| Formula | Space group | Functional | Result |
|---|---|---|---|
| monoclinic mercury indium selenide (HgIn2Se4) | C2 | PET-OMAD-S (machine-learned potential) | unit cell volume 395.0 Å³; number of formula units Z 2; volume per atom 28.22 Å³ |
| Pb6SSe2Te3 | C2 | GFN1-xTB (tight binding) | volume of the unit cell 658.9 Å³; number of formula units Z 2 |